Calculated properties

CuOSr (space group No. 129) by r²SCAN → conventional cell volume (Z = 6) 280.4 Å³
Cu$_2$RuW (space group No. 139) by SOGGA → conventional cell volume (8 atoms) 103.4 Å³
S$_3$Sc$_2$Y (space group No. 164) by PBEsol → conventional cell volume (6 atoms) 109.0 Å³
Ga$_5$InN$_6$ (space group No. 156) by PET-OMAD-S (machine-learned potential) → conventional cell volume (12 atoms) 144.5 Å³
Mg4Sc5Rh (space group P4/mmm) by PBEsol → conventional cell volume 215.2 Å³, number of atoms in the cell 10, volume per atom 21.52 Å³
orthorhombic copper germanium selenide by SevenNet-l3i5 (machine-learned potential) → conventional cell volume 267.3 Å³, number of formula units Z 2
LiNa$_2$NpO$_4$ (space group No. 10) by r2SCAN+U → conventional cell volume 100.3 Å³, number of formula units Z 1
TiNbSe4 (space group P2/m) by HSE06+D3(BJ) → conventional cell volume (Z = 1) 119.7 Å³
palladium ditelluride (PdTe$_2$) (space group No. 164) by LDA → conventional cell volume (Z = 1) 70.49 Å³, volume per atom 23.50 Å³
Zn5Sn (space group R32) by LDA → conventional cell volume (hexagonal axes) 292.4 Å³, number of formula units Z 3
Al$_2$InP$_3$ (space group No. 169) by HSE06 → conventional cell volume (Z = 6) 793.4 Å³, volume per atom 22.04 Å³
PrVO3 (space group Pm-3m) by PBEsol → conventional cell volume (Z = 1) 54.96 Å³, volume per atom 10.99 Å³
silicon dioxide (SiO$_2$) (space group No. 164) by optB88-vdW → conventional cell volume 27.77 Å³, number of atoms in the cell 3
AgAu$_2$Zn$_4$ (space group No. 166) by PBEsol → conventional cell volume (hexagonal axes) 341.3 Å³, number of atoms in the cell 21, volume per atom 16.25 Å³
AuNaTe (space group No. 194) by PET-OMat-S (machine-learned potential) → conventional cell volume (6 atoms) 167.4 Å³, volume per atom 27.91 Å³
Be$_2$PbSeSnTe$_3$ (space group No. 6) by r2SCAN+rVV10 → conventional cell volume (Z = 1) 220.9 Å³
cobalt digermanide (CoGe$_2$) (space group No. 140) by r²SCAN → conventional cell volume (Z = 4) 164.0 Å³
CuBS2 (space group I-42d) by PBEsol → conventional cell volume 221.5 Å³, number of atoms in the cell 16, volume per atom 13.84 Å³
KNaH2 (space group Fd-3m) by r2SCAN+rVV10 → conventional cell volume (64 atoms) 1132 Å³
BeGeP2 (space group I-42d) by r²SCAN → conventional cell volume (Z = 4) 279.5 Å³, volume per atom 17.47 Å³
CuKLa$_2$S$_3$Te (space group No. 63) by r²SCAN → conventional cell volume 920.0 Å³, number of formula units Z 4
Ge$_3$Nb (space group No. 2) by r²SCAN → conventional cell volume 1458 Å³, number of atoms in the cell 80
MoO$_4$Sc (space group No. 60) by r2SCAN+U → conventional cell volume (Z = 4) 277.0 Å³
Sn2ZrPbO6 (space group P4mm) by PBEsol → conventional cell volume (Z = 1) 140.2 Å³, volume per atom 14.02 Å³
CaLu2AlO (space group P4/mmm) by AM05 → conventional cell volume 98.26 Å³, number of formula units Z 1
HfSi3O8 (space group P-4m2) by PBEsol → conventional cell volume 238.0 Å³, number of atoms in the cell 12
wurtzite CdTe (space group P63mc) by PBE → conventional cell volume 143.6 Å³, number of formula units Z 2, volume per atom 35.89 Å³
CaCuHSi (space group No. 187) by r²SCAN → conventional cell volume (Z = 1) 56.72 Å³
MgZn3TeS2Se (space group Amm2) by LDA → conventional cell volume 358.9 Å³, number of formula units Z 2
Ag$_3$Au$_3$Ti$_4$ (space group No. 65) by MACE-MPA-0 (machine-learned potential) → conventional cell volume 346.5 Å³, number of atoms in the cell 20
C14H12BrClOS (space group P1) by r2SCAN+rVV10 → conventional cell volume 666.6 Å³, number of formula units Z 2
CoIrNbRu (space group No. 47) by rMS-RPBEl → conventional cell volume 54.72 Å³, number of formula units Z 1